Simulation summary

Compound & Space group & Functional & Result \\
\hline
Li$_{2}$CeBiS$_{4}$ & P2/m, #10 & r²SCAN shifted to the HSE06 gap & direct absorption onset at α = 10 μm⁻¹ 4.85 eV; direct absorption coefficient at 589 nm 0.00 per μm \\
Ba$_{2}$YAuO$_{6}$ & Fm$\bar{3}$m, #225 & r²SCAN shifted to the HSE06 gap & direct absorption onset at α = 10 μm⁻¹ 3.86 eV; direct absorption coefficient at 589 nm 0.00 per μm; ideal solar cell efficiency η (thickness L = 0.5 μm, direct absorption) 1.2 % \\
indium disilicate (In$_{2}$Si$_{2}$O$_{7}$) & Fd$\bar{3}$m, #227 & r²SCAN shifted to the HSE06 gap & direct absorption onset at α = 10 μm⁻¹ 5.52 eV; direct absorption coefficient at 589 nm 0.00 per μm; ideal solar cell efficiency η (thickness L = 0.5 μm, direct absorption) 0.0 % \\
cubic YOF & F-43m & r²SCAN shifted to the HSE06 gap & direct absorption onset at α = 10 μm⁻¹ 7.61 eV; direct absorption coefficient at 589 nm 0.00 per μm; ideal solar cell efficiency η (thickness L = 0.5 μm, direct absorption) 0.0 % \\
BiPdCl$_{6}$ & C2/m, #12 & r²SCAN+rVV10 shifted to the HSE06 gap & direct absorption onset at α = 10 μm⁻¹ 1.39 eV; ideal solar cell efficiency η (thickness L = 0.5 μm, direct absorption) 27.2 % \\
Ra$_{2}$ScNbO$_{6}$ & Fm$\bar{3}$m, #225 & r²SCAN shifted to the HSE06 gap & direct absorption onset at α = 10 μm⁻¹ 4.70 eV; direct absorption coefficient at 589 nm 0.00 per μm; ideal solar cell efficiency η (thickness L = 0.5 μm, direct absorption) 0.0 % \\
Cs4PbNp3O12 & Im-3m & r²SCAN shifted to the HSE06 gap & direct absorption onset at α = 10 μm⁻¹ 3.93 eV; direct absorption coefficient at 589 nm 0.00 per μm; ideal solar cell efficiency η (thickness L = 0.5 μm, direct absorption) 0.2 % \\
AgSe$_{2}$Br$_{6}$ & P$\bar{1}$, #2 & r²SCAN+rVV10 shifted to the HSE06 gap & direct absorption onset at α = 10 μm⁻¹ 0.89 eV; ideal solar cell efficiency η (thickness L = 0.5 μm, direct absorption) 19.4 % \\
K$_{3}$Sr(PO$_{4}$)$_{2}$ & C2/m, #12 & r²SCAN shifted to the HSE06 gap & direct absorption onset at α = 10 μm⁻¹ 1.93 eV \\
Rb2LiInF6 & Fm-3m & r²SCAN shifted to the HSE06 gap & direct absorption onset at α = 10 μm⁻¹ 8.33 eV; direct absorption coefficient at 589 nm 0.00 per μm; ideal solar cell efficiency η (thickness L = 0.5 μm, direct absorption) 0.0 % \\
YInF6 & Fm-3m & r²SCAN shifted to the HSE06 gap & direct absorption onset at α = 10 μm⁻¹ 9.03 eV; direct absorption coefficient at 589 nm 0.00 per μm; ideal solar cell efficiency η (thickness L = 0.5 μm, direct absorption) 0.0 % \\
Cs2PdBr2F4 & I4/mmm & r²SCAN+rVV10 shifted to the HSE06 gap & direct absorption onset at α = 10 μm⁻¹ 2.07 eV; ideal solar cell efficiency η (thickness L = 0.5 μm, direct absorption) 20.6 % \\
Rb$_{2}$AgCrCl$_{6}$ & Fm$\bar{3}$m, #225 & r²SCAN+U+rVV10 shifted to the HSE06 gap & direct absorption onset at α = 10 μm⁻¹ 3.19 eV; direct absorption coefficient at 589 nm 0.00 per μm; ideal solar cell efficiency η (thickness L = 0.5 μm, direct absorption) 5.0 % \\
Ra$_{2}$AcUO$_{6}$ & Fm$\bar{3}$m, #225 & r²SCAN+U shifted to the HSE06 gap & direct absorption onset at α = 10 μm⁻¹ 5.47 eV; direct absorption coefficient at 589 nm 0.00 per μm; ideal solar cell efficiency η (thickness L = 0.5 μm, direct absorption) 0.1 % \\
calcium pyroniobate (Ca$_{2}$Nb$_{2}$O$_{7}$) & Fd$\bar{3}$m, #227 & r²SCAN shifted to the HSE06 gap & direct absorption onset at α = 10 μm⁻¹ 4.41 eV; direct absorption coefficient at 589 nm 0.00 per μm; ideal solar cell efficiency η (thickness L = 0.5 μm, direct absorption) 2.9 % \\
Rb$_{4}$SrCd$_{3}$F$_{12}$ & Im$\bar{3}$m, #229 & r²SCAN shifted to the HSE06 gap & direct absorption onset at α = 10 μm⁻¹ 7.49 eV; direct absorption coefficient at 589 nm 0.00 per μm; ideal solar cell efficiency η (thickness L = 0.5 μm, direct absorption) 0.0 % \\
NaTl$_{2}$AsF$_{6}$ & Fm$\bar{3}$m, #225 & r²SCAN shifted to the HSE06 gap & direct absorption onset at α = 10 μm⁻¹ 5.24 eV; direct absorption coefficient at 589 nm 0.00 per μm; ideal solar cell efficiency η (thickness L = 0.5 μm, direct absorption) 0.0 % \\
Na(BF4)2 & C2/m & r²SCAN+rVV10 shifted to the HSE06 gap & direct absorption onset at α = 10 μm⁻¹ 3.10 eV; direct absorption coefficient at 589 nm 0.00 per μm; ideal solar cell efficiency η (thickness L = 0.5 μm, direct absorption) 5.3 % \\
Rb$_{8}$Ga$_{5}$H$_{15}$ & Fd$\bar{3}$, #203 & r²SCAN shifted to the HSE06 gap & direct absorption onset at α = 10 μm⁻¹ 3.81 eV; direct absorption coefficient at 589 nm 0.00 per μm; ideal solar cell efficiency η (thickness L = 0.5 μm, direct absorption) 0.5 % \\
Rb2InMoF6 & Fm-3m & r²SCAN+U shifted to the HSE06 gap & direct absorption onset at α = 10 μm⁻¹ 4.28 eV; direct absorption coefficient at 589 nm 0.00 per μm; ideal solar cell efficiency η (thickness L = 0.5 μm, direct absorption) 0.0 % \\
ammonia (NH$_{3}$) & P2$_{1}$3, #198 & r²SCAN+rVV10 shifted to the HSE06 gap & direct absorption onset at α = 10 μm⁻¹ 7.20 eV; direct absorption coefficient at 589 nm 0.00 per μm; ideal solar cell efficiency η (thickness L = 0.5 μm, direct absorption) 0.0 % \\